Computed values

| Compound | Space group | Method | Absorption cross section per unit volume of a small sphere in water from 400 to 700 nm [μm²/μm³] | Absorption cross section per unit volume of a small sphere in water from 700 to 1350 nm [μm²/μm³] |
|---|---|---|---|---|
| tetragonal Al2Fe9V | P4/mmm, no. 123 | r²SCAN | 13 | 3.4 |
| cubic Cu4PdLa | F-43m, no. 216 | r²SCAN | 19 | 5.9 |
| tetragonal Zn2Ag5Sr2 | P4/mmm, no. 123 | r²SCAN | 25 | 3.6 |
| tetragonal Mn3Nb2Zr | P4/mmm, no. 123 | r²SCAN | 14 | 5.7 |
| Ba4Pd2Bi5 | P2/m | r²SCAN+rVV10 | 17 | 5.6 |
| Ag3HfS4 | P-43m | r²SCAN+rVV10 | 2.4 | 4.5 |
| tetragonal AuPt3La2Si4 | P-4m2, no. 115 | r²SCAN | 18 | 8.2 |
| tetragonal InAu4Mg5 | P4/mmm, no. 123 | r²SCAN | 8.1 | 1.4 |
| tetragonal PdNb4Ta4 | I4/mmm, no. 139 | r²SCAN | 13 | 3.4 |
| monoclinic AlY6Te3Se2 | C2/m, no. 12 | r²SCAN+rVV10 | 24 | 12 |
| monoclinic Ag5SbSe5 | C2/m, no. 12 | r²SCAN | 13 | 10 |
| hexagonal AuTmGe | P63mc, no. 186 | r²SCAN | 8.8 | 2.3 |
| tetragonal Ga2Mo2Y | I4/mmm, no. 139 | r²SCAN | 10 | 4.1 |
| cubic InRb4Ge3Br12 | Im-3m, no. 229 | r²SCAN+rVV10 | 17 | 2.0 |
| tetragonal Sn4InCu3La2 | P-4m2, no. 115 | r²SCAN | 13 | 4.7 |
| orthorhombic In3Zn5La2 | Ibam, no. 72 | r²SCAN | 14 | 5.8 |